DFT results

PET-OMat-S (machine-learned potential) predicts that tetragonal Y-Ag-Ga-Al compound YAgGa₂Al in I4̄m2 has a min. optical phonon freq. at Γ (imag. as negative) of 68.69 cm^-1.
DFT (PBEsol) gives rhombohedral palladium aluminum oxide PdAlO₂ in R3̄m a min. optical phonon freq. at Γ (imag. as negative) of 174.4 cm^-1, a ρab (phonon-limited, 300 K) of 2.335 micro-ohm cm, a phonon contribution to the c-axis resistivity at 300 K of 51.73 micro-ohm cm, a λep of 0.058 and an electron mean free path at 300 K of 68.22 nm.
DFT (PBEsol) gives Y2Zr3Zn2 in R3m a min. optical phonon freq. at Γ (imag. as negative) of 72.83 cm^-1.
PET-MAD-S 1.6 (machine-learned potential) predicts that rhombohedral LuZrPSe in R3m has a min. optical phonon freq. at Γ (imag. as negative) of 121.2 cm^-1.